Simulation summary

We ran DFT-r2SCAN on BaMgZn₂ [No. 62] and found that its field gradient Vzz (Ba) is 4.21 ×10²¹ V/m², its field gradient's asymmetry (Ba) is 0.89, its quadrupole coupling size (Ba) is 24.0 MHz, its highest NQR line (Ba) is 13.5 MHz, its field gradient Vzz (Mg) is 1.23 ×10²¹ V/m² and its field gradient's asymmetry (Mg) is 0.49.
When Sc₂HfCo [No. 62] is calculated with DFT-r2SCAN, the field gradient Vzz (Sc) is -2.97 ×10²¹ V/m², the field gradient's asymmetry (Sc) is 0.64, the quadrupole coupling size (Sc) is 15.8 MHz, the highest NQR line (Sc) is 3.24 MHz, the field gradient Vzz (Hf) is -14.4 ×10²¹ V/m² and the field gradient's asymmetry (Hf) is 0.25.
We ran r2SCAN+rVV10 on CsPdHCl₆ [No. 2] and found that its field gradient Vzz (Cs) is 5.31 ×10²¹ V/m², its field gradient's asymmetry (Cs) is 0.51, its quadrupole coupling size (Cs) is 0.440 MHz, its highest NQR line (Cs) is 0.092 MHz, its field gradient Vzz (H) is 0.53 ×10²¹ V/m² and its field gradient's asymmetry (H) is 0.34.
When CsAg(NO₃)₂ [No. 12] is calculated with DFT-r2SCAN, the field gradient Vzz (Cs) is -5.06 ×10²¹ V/m², the field gradient's asymmetry (Cs) is 0.63, the quadrupole coupling size (Cs) is 0.420 MHz, the highest NQR line (Cs) is 0.086 MHz, the field gradient Vzz (Ag) is -8.08 ×10²¹ V/m² and the field gradient's asymmetry (Ag) is 0.97.
When RbPtOsO₆ [No. 74] is calculated with DFT-r2SCAN, the field gradient Vzz (Rb) is -1.36 ×10²¹ V/m², the field gradient's asymmetry (Rb) is 0.28, the quadrupole coupling size (Rb) is 4.38 MHz and the highest NQR line (Rb) is 2.22 MHz.
We ran r2SCAN+rVV10 on CsSrInBr6 [P312] and found that its field gradient Vzz (Cs) is -3.10 ×10²¹ V/m², its field gradient's asymmetry (Cs) is 0.00, its quadrupole coupling size (Cs) is 0.257 MHz, its highest NQR line (Cs) is 0.055 MHz, its field gradient Vzz (Sr) is 2.34 ×10²¹ V/m² and its field gradient's asymmetry (Sr) is 0.00.
We ran r2SCAN+rVV10 on CsDy(C₂O₄)(SO₄)·H₂O [No. 14] and found that its field gradient Vzz (Cs) is -6.53 ×10²¹ V/m², its field gradient's asymmetry (Cs) is 0.55, its quadrupole coupling size (Cs) is 0.542 MHz, its highest NQR line (Cs) is 0.112 MHz, its field gradient Vzz (S) is -2.27 ×10²¹ V/m² and its field gradient's asymmetry (S) is 0.34.
We ran DFT-r2SCAN on YMgInGe₂ [No. 156] and found that its field gradient Vzz (Y) is 0.58 ×10²¹ V/m², its field gradient's asymmetry (Y) is 0.00, its field gradient Vzz (Mg) is 0.62 ×10²¹ V/m², its field gradient's asymmetry (Mg) is 0.00, its quadrupole coupling size (Mg) is 3.00 MHz and its highest NQR line (Mg) is 0.901 MHz.
When NbVP [No. 189] is calculated with DFT-r2SCAN, the field gradient Vzz (Nb) is 5.10 ×10²¹ V/m², the field gradient's asymmetry (Nb) is 0.49, the quadrupole coupling size (Nb) is 39.5 MHz, the highest NQR line (Nb) is 6.46 MHz, the field gradient Vzz (V) is 1.31 ×10²¹ V/m² and the field gradient's asymmetry (V) is 0.92.
When NiCu₂Al₃ [No. 65] is calculated with DFT-r2SCAN, the field gradient Vzz (Ni) is 0.90 ×10²¹ V/m², the field gradient's asymmetry (Ni) is 0.49, the quadrupole coupling size (Ni) is 3.51 MHz, the highest NQR line (Ni) is 1.82 MHz, the field gradient Vzz (Cu) is -1.41 ×10²¹ V/m² and the field gradient's asymmetry (Cu) is 0.68.
We ran r2SCAN+rVV10 on FrSbO₃ [No. 148] and found that its field gradient Vzz (Fr) is -3.59 ×10²¹ V/m², its field gradient's asymmetry (Fr) is 0.00, its field gradient Vzz (Sb) is 1.98 ×10²¹ V/m², its field gradient's asymmetry (Sb) is 0.00, its quadrupole coupling size (Sb) is 26.0 MHz and its highest NQR line (Sb) is 7.80 MHz.
When TiCuSb [I4/mmm] is calculated with DFT-r2SCAN, the field gradient Vzz (Ti) is -2.15 ×10²¹ V/m², the field gradient's asymmetry (Ti) is 0.00, the quadrupole coupling size (Ti) is 12.9 MHz, the highest NQR line (Ti) is 2.76 MHz, the field gradient Vzz (Cu) is -2.73 ×10²¹ V/m² and the field gradient's asymmetry (Cu) is 0.38.
We ran r2SCAN+U+rVV10 on Rb₆MnI₈ [No. 148] and found that its field gradient Vzz (Rb) is -1.29 ×10²¹ V/m², its field gradient's asymmetry (Rb) is 0.97, its quadrupole coupling size (Rb) is 4.18 MHz, its highest NQR line (Rb) is 2.39 MHz and its field gradient Vzz (Mn) is 0.00 ×10²¹ V/m².
We ran r2SCAN+rVV10 on Cs₂U₂SnTe₆ [No. 12] and found that its field gradient Vzz (Cs) is -7.84 ×10²¹ V/m², its field gradient's asymmetry (Cs) is 0.25, its quadrupole coupling size (Cs) is 0.650 MHz, its highest NQR line (Cs) is 0.138 MHz, its field gradient Vzz (Sn) is -3.07 ×10²¹ V/m² and its field gradient's asymmetry (Sn) is 0.10.
We ran DFT-r2SCAN on ScZr₅Au₆ [No. 8] and found that its field gradient Vzz (Sc) is 1.37 ×10²¹ V/m², its field gradient's asymmetry (Sc) is 0.66, its quadrupole coupling size (Sc) is 7.28 MHz and its highest NQR line (Sc) is 1.49 MHz.
When FrBi(CO3)2 [C2/c] is calculated with DFT-r2SCAN, the field gradient Vzz (C) is 3.67 ×10²¹ V/m² and the field gradient's asymmetry (C) is 0.55.
When ZrHSeCl [No. 160] is calculated with r2SCAN+rVV10, the field gradient Vzz (Zr) is 2.80 ×10²¹ V/m², the field gradient's asymmetry (Zr) is 0.00, the quadrupole coupling size (Zr) is 11.9 MHz, the highest NQR line (Zr) is 3.57 MHz, the field gradient Vzz (H) is -0.69 ×10²¹ V/m² and the field gradient's asymmetry (H) is 0.00.
We ran DFT-r2SCAN on AlSnO₃ [No. 162] and found that its field gradient Vzz (O) is 8.83 ×10²¹ V/m², its field gradient's asymmetry (O) is 0.46, its quadrupole coupling size (O) is 5.46 MHz and its highest NQR line (O) is 1.58 MHz.
When Ca2HfPt4Ge3 [P-4m2] is calculated with DFT-r2SCAN, the field gradient Vzz (Ca) is -0.71 ×10²¹ V/m², the field gradient's asymmetry (Ca) is 0.23, the quadrupole coupling size (Ca) is 0.696 MHz, the highest NQR line (Ca) is 0.148 MHz and the field gradient's asymmetry (Hf) is 0.00.
When Sr2Mg2Ag15 [R-3m] is calculated with DFT-r2SCAN, the field gradient Vzz (Sr) is 1.71 ×10²¹ V/m², the field gradient's asymmetry (Sr) is 0.00, the quadrupole coupling size (Sr) is 12.6 MHz, the highest NQR line (Sr) is 2.10 MHz, the field gradient Vzz (Mg) is 0.52 ×10²¹ V/m² and the field gradient's asymmetry (Mg) is 0.00.
We ran r2SCAN+U on Ce₄SiBr₆ [No. 55] and found that its field gradient Vzz (Si) is -0.54 ×10²¹ V/m² and its field gradient's asymmetry (Si) is 0.33.
When NaCrVF₆ [No. 163] is calculated with r2SCAN+U, the field gradient Vzz (F) is -6.93 ×10²¹ V/m² and the field gradient's asymmetry (F) is 0.97.
When Zr₂FeP [No. 38] is calculated with DFT-r2SCAN, the field gradient Vzz (Fe) is 2.90 ×10²¹ V/m², the field gradient's asymmetry (Fe) is 0.76, the field gradient Vzz (P) is 0.98 ×10²¹ V/m² and the field gradient's asymmetry (P) is 0.96.
When TiPt₂Cu [No. 139] is calculated with DFT-r2SCAN, the field gradient Vzz (Ti) is -1.34 ×10²¹ V/m², the field gradient's asymmetry (Ti) is 0.00, the quadrupole coupling size (Ti) is 8.00 MHz, the highest NQR line (Ti) is 1.71 MHz, the field gradient Vzz (Cu) is -3.10 ×10²¹ V/m² and the field gradient's asymmetry (Cu) is 0.00.
When Ag₂MnSbSe₄ [No. 31] is calculated with r2SCAN+rVV10, the field gradient Vzz (Sb) is 1.39 ×10²¹ V/m², the field gradient's asymmetry (Sb) is 0.12, the quadrupole coupling size (Sb) is 18.3 MHz and the highest NQR line (Sb) is 5.46 MHz.
When ordered CaRh₂In₀.₅Ga₁.₅ [No. 115] is calculated with DFT-r2SCAN, the field gradient Vzz (Ca) is 0.31 ×10²¹ V/m², the field gradient's asymmetry (Ca) is 0.13, the quadrupole coupling size (Ca) is 0.309 MHz, the highest NQR line (Ca) is 0.066 MHz, the field gradient Vzz (In) is -2.85 ×10²¹ V/m² and the field gradient's asymmetry (In) is 0.00.
We ran r2SCAN+rVV10 on Ca₂RhGa [No. 160] and found that its field gradient Vzz (Rh) is 3.12 ×10²¹ V/m², its field gradient's asymmetry (Rh) is 0.00, its field gradient Vzz (Ga) is 11.4 ×10²¹ V/m², its field gradient's asymmetry (Ga) is 0.00, its quadrupole coupling size (Ga) is 47.3 MHz and its highest NQR line (Ga) is 23.7 MHz.
When Ba₂SrAu [No. 52] is calculated with DFT-r2SCAN, the field gradient Vzz (Ba) is 3.77 ×10²¹ V/m², the field gradient's asymmetry (Ba) is 0.29, the quadrupole coupling size (Ba) is 21.5 MHz, the highest NQR line (Ba) is 10.9 MHz, the field gradient Vzz (Sr) is -5.52 ×10²¹ V/m² and the field gradient's asymmetry (Sr) is 0.19.
When TaVB₂ [No. 38] is calculated with DFT-r2SCAN, the field gradient Vzz (Ta) is 6.23 ×10²¹ V/m², the field gradient's asymmetry (Ta) is 0.34, the quadrupole coupling size (Ta) is 477 MHz, the highest NQR line (Ta) is 101 MHz, the field gradient Vzz (V) is 1.51 ×10²¹ V/m² and the field gradient's asymmetry (V) is 0.88.
We ran r2SCAN+rVV10 on Ba₂PdSn [No. 160] and found that its field gradient Vzz (Pd) is 10.8 ×10²¹ V/m², its field gradient's asymmetry (Pd) is 0.00, its quadrupole coupling size (Pd) is 173 MHz, its highest NQR line (Pd) is 51.8 MHz, its field gradient Vzz (Sn) is -1.93 ×10²¹ V/m² and its field gradient's asymmetry (Sn) is 0.00.
We ran DFT-r2SCAN on SrCuAuGe2 [I-4m2] and found that its field gradient Vzz (Sr) is 0.14 ×10²¹ V/m², its field gradient's asymmetry (Sr) is 0.00, its quadrupole coupling size (Sr) is 1.06 MHz, its highest NQR line (Sr) is 0.177 MHz, its field gradient Vzz (Cu) is -0.22 ×10²¹ V/m² and its field gradient's asymmetry (Cu) is 0.00.
When CrAsSe [P213] is calculated with DFT-r2SCAN, the field gradient Vzz (Cr) is -0.26 ×10²¹ V/m², the field gradient's asymmetry (Cr) is 0.00, the quadrupole coupling size (Cr) is 0.960 MHz, the highest NQR line (Cr) is 0.480 MHz, the field gradient Vzz (As) is 34.8 ×10²¹ V/m² and the field gradient's asymmetry (As) is 0.00.